Simulation summary

r²SCAN run on cubic Cr2Mg3O12Si3 (#230) finished: total spin moment = 0.00 μB/formula unit
r2SCAN+U run on monoclinic Cu2LiNaO12Si4 (#12) finished: magnetic moment = 0.00 μB/formula unit
rev-vdW-DF2 run on orthorhombic BiC4F3KO12Rb3SSr3 (#25) finished: net magnetic moment = 0.00 μB/formula unit
r²SCAN run on hexagonal BSe3Zr4 (#194) finished: net magnetic moment per f.u. = 0.00 Bohr magnetons
PBE+U run on triclinic KLi4O5V (#2) finished: magnetic moment per formula unit = 0.00 μB
PBEsol run on cubic AlFeMnPt (#216) finished: total magnetic moment = 4.02 μB/formula unit
PBEsol run on orthorhombic Co2MnNi5 (#42) finished: magnetic moment per formula unit = 9.77 μB
r2SCAN+rVV10 run on MoSeS (P3m1) finished: magnetic moment = 0.00 μB per formula unit
PBE run on Cs2Tl7I9 (C2/m) finished: net moment per formula unit = 0.00 μB
r2SCAN+D4 run on hexagonal Cl5Sb (#194) finished: magnetic moment per formula unit = 0.00 μB
PBEsol run on cubic CaCdNi4O8 (#216) (remark: another spin order may be lower) finished: total magnetic moment = 3.88 μB/formula unit
PBEsol run on triclinic Al2CrS4 (#2) finished: magnetic moment = 0.00 μB per formula unit
PBE run on hexagonal AlCo4Si (#187) (remark: another spin order may be lower) finished: total magnetic moment = 2.15 μB/formula unit
r²SCAN run on InTi4Se8 (F-43m) finished: magnetic moment = 0.00 μB per formula unit
r²SCAN run on Ca5Fe6O14 (Cm) finished: total spin moment = 0.00 μB/formula unit
r²SCAN run on orthorhombic BaCaO6Tc2 (#26) finished: total spin moment = 0.00 μB/formula unit